1. MoAuZn (P4mm, tetragonal): HSE06 unit cell volume (6 atoms) 93.33 Å³
2. Cu₅Zn₄Sn (P4/mmm, tetragonal): PBEsol unit cell volume (Z = 1) 134.1 Å³, volume per atom 13.41 Å³
3. zinc-blende scandium(III) nitride: MS2 unit cell volume 117.2 Å³, number of formula units Z 4, volume per atom 14.66 Å³
4. tungsten(V) oxide (Cmmm, orthorhombic): r2SCANh unit cell volume 183.3 Å³, number of formula units Z 2
5. ordered Mg₀.₅Zn₀.₅Se (Pmn2₁, orthorhombic): TPSS unit cell volume (8 atoms) 208.5 Å³
6. Ba2TiTaO6 (Fm-3m): WC unit cell volume (40 atoms) 526.4 Å³
7. Ni₂PI (Cm, monoclinic): PBE unit cell volume 146.3 Å³, number of atoms in the cell 8
8. LaY₄LiS₈ (I4̄, tetragonal): PBEsol unit cell volume 563.9 Å³, number of formula units Z 2